Computed values

Ba2HgZnO4 in P4/mmm
functional: PBE+D3
volume of the conventional unit cell: 151.2 Å³
number of formula units Z: 1

Ga3InSb4 in R3m
functional: LDA
cell volume V (hexagonal axes): 702.4 Å³
number of formula units Z: 3
volume per atom: 29.27 Å³